Formula	Symmetry	Theory	Result
C34H24N6O10Zn2	P-1	r²SCAN+rVV10	nearest-neighbour bond length d(H–O) 0.99 Å; nearest-neighbour bond length d(H–C) 1.08 Å; nearest-neighbour bond length d(C–O) 1.25 Å; nearest-neighbour bond length d(N–C) 1.33 Å; first-neighbor distance r(C–C) 1.38 Å; nearest-neighbour bond length d(N–Zn) 2.06 Å
Ti2ZrSb3	Pmc2_1	DFT-r2SCAN	nearest-neighbour bond length d(Ti–Sb) 2.72 Å; nearest-neighbour bond length d(Zr–Sb) 2.96 Å
Ca3Sr4	Immm	DFT-r2SCAN	nearest-neighbour bond length d(Sr–Ca) 3.99 Å
BaSrAs2	P-62m	r²SCAN+rVV10	first-neighbor distance r(As–As) 2.51 Å; nearest-neighbour bond length d(Sr–As) 3.18 Å; nearest-neighbour bond length d(Ba–As) 3.29 Å